According to r²SCAN, tetragonal Ca₂InGa (P4/mmm, No. 123) has a principal EFG component Vzz at the Ca site of 0.21 ×10²¹ V/m², an electric field gradient asymmetry η at the calcium nucleus of 0.94, a magnitude of CQ(Ca) of 0.204 MHz, a frequency of the uppermost Ca NQR line of 0.040 MHz, a principal EFG component Vzz at the In site of 0.47 ×10²¹ V/m² and an electric field gradient asymmetry η at the indium nucleus of 0.00. According to r²SCAN, tetragonal BaPt₂ZnGa (I4̄m2, No. 119) has a principal EFG component Vzz at the Ba site of 4.42 ×10²¹ V/m², an electric field gradient asymmetry η at the barium nucleus of 0.00, a magnitude of CQ(Ba) of 25.2 MHz, a frequency of the uppermost Ba NQR line of 12.6 MHz, a principal EFG component Vzz at the Zn site of 2.09 ×10²¹ V/m² and an electric field gradient asymmetry η at the zinc nucleus of 0.00. At the r²SCAN level, tetragonal Hf₄Co₃Ru (I4/mmm, No. 139) shows a principal EFG component Vzz at the Hf site of 2.99 ×10²¹ V/m², an electric field gradient asymmetry η at the hafnium nucleus of 0.96, a magnitude of CQ(Hf) of 244 MHz, a frequency of the uppermost Hf NQR line of 47.0 MHz, a principal EFG component Vzz at the Ru site of -0.79 ×10²¹ V/m² and an electric field gradient asymmetry η at the ruthenium nucleus of 0.00. According to r²SCAN, tetragonal MgIrNbO₆ (P4₂nm, No. 102) has a principal EFG component Vzz at the Mg site of -1.01 ×10²¹ V/m², an electric field gradient asymmetry η at the magnesium nucleus of 0.75, a magnitude of CQ(Mg) of 4.87 MHz, a frequency of the uppermost Mg NQR line of 1.34 MHz, a principal EFG component Vzz at the Nb site of 7.02 ×10²¹ V/m² and an electric field gradient asymmetry η at the niobium nucleus of 0.53.